First-principles data

Calculations on Y2ScP2 in P4/mbm with DFT (r2SCAN) yield a shear modulus of 61.8 GPa, a Young's modulus of 151 GPa, a Poisson ratio of 0.22, a density of 4.46 g/cm³, a hydrostatic bulk modulus of 91.4 GPa and a universal anisotropy index of 0.02.

Calculations on Pd5Pt3 in R-3m with DFT (r2SCAN) yield a shear modulus of 62.4 GPa, a Young's modulus of 171 GPa, a Poisson ratio of 0.37, a density of 15.4 g/cm³, a hydrostatic bulk modulus of 214 GPa and a universal anisotropy index of 0.80.

Calculations on LaAu2Al5 in Immm with DFT (r2SCAN) yield a shear modulus of 53.0 GPa, a Young's modulus of 136 GPa, a Poisson ratio of 0.28, a density of 7.19 g/cm³, a hydrostatic bulk modulus of 102 GPa and a universal anisotropy index of 0.06.

Calculations on Ca4P6O19 in P-1 with DFT (r2SCAN) yield a shear modulus of 32 GPa and a Young's modulus of 83 GPa.

Calculations on LuNiO2 in P63/mcm with r2SCAN+U yield a shear modulus of 46 GPa and a Young's modulus of 125 GPa.

Calculations on Sc2IrO6 in P42/mnm with DFT (r2SCAN) yield a shear modulus of 77 GPa and a Young's modulus of 205 GPa.

Calculations on CuMgPt2O6 in Cmmm with DFT (r2SCAN) yield a shear modulus of 62.5 GPa, a Young's modulus of 170 GPa, a Poisson ratio of 0.36, a density of 8.80 g/cm³, a hydrostatic bulk modulus of 205 GPa and a universal anisotropy index of 2.9.

Calculations on MgBi2 in C2/m with r2SCAN+rVV10 yield a shear modulus of 11.0 GPa, a Young's modulus of 29.9 GPa, a Poisson ratio of 0.36, a density of 8.33 g/cm³, a hydrostatic bulk modulus of 34.7 GPa and a universal anisotropy index of 0.92.

Calculations on In2Cr3F8 in P-1 with r2SCAN+U+rVV10 yield a shear modulus of 9.4 GPa, a Young's modulus of 23.7 GPa, a Poisson ratio of 0.26, a density of 4.08 g/cm³, a hydrostatic bulk modulus of 15.3 GPa and a universal anisotropy index of 2.3.

With DFT (r2SCAN), we obtain for Sc3RuAl3Si2 in P-62m a shear modulus of 85.2 GPa, a Young's modulus of 206 GPa, a Poisson ratio of 0.21, a density of 4.04 g/cm³, a hydrostatic bulk modulus of 117 GPa and a universal anisotropy index of 0.18.

With DFT (r2SCAN), we obtain for Sr2Au4Ga3Al in P-4m2 a shear modulus of 27.4 GPa, a Young's modulus of 73.6 GPa, a Poisson ratio of 0.34, a density of 9.34 g/cm³, a hydrostatic bulk modulus of 78.7 GPa and a universal anisotropy index of 0.69.

Calculations on Ta3SiB4 in P-6m2 with DFT (r2SCAN) yield a shear modulus of 188 GPa and a Young's modulus of 459 GPa.

With DFT (r2SCAN), we obtain for ScO2 in C2/m a shear modulus of 95 GPa and a Young's modulus of 244 GPa.

Calculations on MgCo5Zn7 in Imm2 with DFT (r2SCAN) yield a shear modulus of 46.0 GPa, a Young's modulus of 122 GPa, a Poisson ratio of 0.33, a density of 7.40 g/cm³, a hydrostatic bulk modulus of 116 GPa and a universal anisotropy index of 2.2.

With DFT (r2SCAN), we obtain for Co2Al3Si in Fd-3m a shear modulus of 107 GPa, a Young's modulus of 264 GPa, a Poisson ratio of 0.23, a density of 5.04 g/cm³, a hydrostatic bulk modulus of 165 GPa and a universal anisotropy index of 0.02.

With DFT (PBEsol), we obtain for La2RuIrB2 in P21 a shear modulus of 24 GPa and a Young's modulus of 66 GPa.

With DFT (r2SCAN), we obtain for Sr2IrZn3Ga4 in P-4m2 a shear modulus of 33.8 GPa, a Young's modulus of 87.2 GPa, a Poisson ratio of 0.29, a density of 7.07 g/cm³, a hydrostatic bulk modulus of 68.7 GPa and a universal anisotropy index of 0.36.

With DFT (r2SCAN), we obtain for Zr4InSnN2 in P-6m2 a shear modulus of 81.7 GPa, a Young's modulus of 206 GPa, a Poisson ratio of 0.26, a density of 7.48 g/cm³, a hydrostatic bulk modulus of 145 GPa and a universal anisotropy index of 0.10.

With DFT (r2SCAN), we obtain for Ba3Ta2O8 in R-3m a shear modulus of 27.7 GPa, a Young's modulus of 74.0 GPa, a Poisson ratio of 0.34, a density of 6.59 g/cm³, a hydrostatic bulk modulus of 70.5 GPa and a universal anisotropy index of 0.66.

With r2SCAN+rVV10, we obtain for Cs2Bi2ZnS5 in Pnma a shear modulus of 19 GPa and a Young's modulus of 48 GPa.

Calculations on YMo2 in Fd-3m with DFT (r2SCAN) yield a shear modulus of 44.7 GPa, a Young's modulus of 122 GPa, a Poisson ratio of 0.36, a density of 7.87 g/cm³, a hydrostatic bulk modulus of 147 GPa and a universal anisotropy index of 0.09.

Calculations on SnO in Pca21 with r2SCAN+rVV10 yield a shear modulus of 17.4 GPa, a Young's modulus of 40.3 GPa, a Poisson ratio of 0.16, a density of 5.88 g/cm³, a hydrostatic bulk modulus of 19.4 GPa and a universal anisotropy index of 1.2. In the lab, SnO (P4/nmm) shows a bulk modulus of 35 GPa. In the lab, SnO (tetragonal, PbO (red) type, P4/nmm) shows a density of 6.25 g/cm³.

With DFT (r2SCAN), we obtain for Sr2Zn4InAl3 in P-4m2 a shear modulus of 34.5 GPa, a Young's modulus of 86.2 GPa, a Poisson ratio of 0.25, a density of 4.90 g/cm³, a hydrostatic bulk modulus of 56.9 GPa and a universal anisotropy index of 0.18.

With DFT (r2SCAN), we obtain for Pd2B in Pnnm a shear modulus of 49 GPa and a Young's modulus of 136 GPa.